Calculated properties

Calculations on Sn₂SiTe₆ (P2₁/c, No. 14) with r²SCAN+rVV10 yield a conventional cell volume of 2423 Å³ and a number of formula units Z of 8. Calculations on H₃SCl (R3m, No. 160) with r²SCAN+D4 yield a conventional cell volume (hexagonal axes) of 202.9 Å³ and a number of formula units Z of 3. With PET-OMat-S (machine-learned potential), we obtain for Fe₇Sc₂ (C2/m, No. 12) a conventional cell volume of 240.6 Å³, a number of formula units Z of 2 and a volume per atom of 13.36 Å³. Calculations on AgCu₄Sr₂Ge₃ (P4̄m2, No. 115) with r²SCAN yield a conventional cell volume (10 atoms) of 187.4 Å³ and a volume per atom of 18.74 Å³. With GGA-PBEsol, we obtain for chalcopyrite MgSiP2 (I-42d) a conventional cell volume of 331.4 Å³, a number of atoms in the cell of 16 and a volume per atom of 20.71 Å³. With GGA-PBE, we obtain for cubic perovskite RuSrO₃ a conventional cell volume of 62.24 Å³ and a number of atoms in the cell of 5. With revPBE+D3, we obtain for Ba2YGaTe5 (Cmc21) a conventional cell volume (Z = 4) of 1223 Å³. With r²SCAN, we obtain for MgCu2SiTe4 (I-42m) a conventional cell volume (16 atoms) of 444.3 Å³. With GGA-PBEsol, we obtain for CoAl₃ (Pm3̄m, No. 221) a conventional cell volume (Z = 1) of 53.07 Å³. With MACE-MPA-0 (machine-learned potential), we obtain for BiNp (Fm3̄m, No. 225) a conventional cell volume (8 atoms) of 261.9 Å³. With r²SCAN, we obtain for Sn₄TiO₁₀ (P1̄, No. 2) a conventional cell volume of 352.5 Å³ and a number of atoms in the cell of 30. With SevenNet-l3i5 (machine-learned potential), we obtain for Sc₂S (P6₃mc, No. 186) a conventional cell volume (6 atoms) of 125.5 Å³ and a volume per atom of 20.92 Å³. With r²SCAN, we obtain for Nb₆HfBaRb₆O₂₁ (R3, No. 146) a conventional cell volume (hexagonal axes, Z = 3) of 1442 Å³ and a volume per atom of 13.73 Å³. With Stillinger-Weber (force field), we obtain for CdHgZn2Se3S (Pm) a conventional cell volume of 195.2 Å³ and a number of atoms in the cell of 8. With r²SCAN, we obtain for ZnMgRb₂F₆ (Fm3̄m, No. 225) a conventional cell volume (40 atoms) of 544.4 Å³. With r²SCANh, we obtain for Tl2Hg3Se4 (C2/c) a conventional cell volume of 1056 Å³ and a number of formula units Z of 4. Calculations on BaCdTe2 (P21/c) with r²SCAN+rVV10 yield a conventional cell volume of 605.0 Å³ and a number of atoms in the cell of 16. Calculations on In₄Cu₂Ag₂Pd₃Ni₅ (Cm, No. 8) with SevenNet-0 (machine-learned potential) yield a conventional cell volume of 484.7 Å³ and a number of atoms in the cell of 32. Calculations on CsCl-type FeSi with r²SCAN yield a conventional cell volume (Z = 1) of 20.28 Å³ and a volume per atom of 10.14 Å³. With MS0, we obtain for Sc₃Se₂S (Immm, No. 71) a conventional cell volume of 237.3 Å³ and a number of formula units Z of 2. Calculations on CoTiF6 (Fm-3m) with GGA-PBEsol (remark: not the ground state) yield a conventional cell volume (32 atoms) of 458.9 Å³. With GGA-PBEsol, we obtain for InGaSe3 (C2/m) a conventional cell volume of 487.5 Å³ and a number of atoms in the cell of 20. With GGA-PBEsol, we obtain for Sr3CdO4 (Pm-3m) a conventional cell volume of 127.6 Å³ and a number of atoms in the cell of 8. With optB88-vdW, we obtain for TiAsPS₆ (R3, No. 146) a conventional cell volume (hexagonal axes, Z = 3) of 625.6 Å³.